DFT results

At the optB86b-vdW level, NbOI2Cl [C2, No. 5] shows a calculated energy gap of 1.14 eV.
According to GGA-PBE, TiNbMoAl [F-43m] has a calculated energy gap of 0.00 eV.
At the HSE level, PON [C2, No. 5] shows a calculated energy gap of 6.98 eV.
At the HSE level, H3BO3 [R-3] shows a calculated energy gap of 7.93 eV.